DFT results

| Formula | Symmetry | System | Method | Result |
|---|---|---|---|---|
| CaCu4Al | Cmmm, no. 65 | - | r²SCAN | mean atoms-in-molecules (AIM) basin volume for Ca 13.2 Å³; mean atoms-in-molecules (AIM) basin volume for Cu 17.0 Å³; mean atoms-in-molecules (AIM) basin volume for Al 10.9 Å³ |
| CaSn2Sb | P4/mmm | -4.5% biaxial strain in the (001) plane, other dimensions held | PET-OMat-S (machine-learned potential) | lowest zone-center optical phonon frequency (negative if imaginary) 63.58 cm^-1 |
| Mg6Ge2Si | Immm, no. 71 | (001) face, terminated by half a plane of Mg2Si over Mg2Ge, from the bulk band edges | HSE06 | surface electron affinity 3.35 eV |
| TiNi12Si3 | P4/mmm, no. 123 | - | r²SCAN | reflectivity at 450 nm 59 %; reflectivity at 550 nm 64 %; reflectivity at 633 nm 68 %; reflectivity at 650 nm 68 % |